Simulation summary

Q: What does PET-MAD-S 1.6 (machine-learned potential) give for Zr3GaC (Pm-3m, No. 221)?
A: The formation enthalpy is -0.7 eV per atom.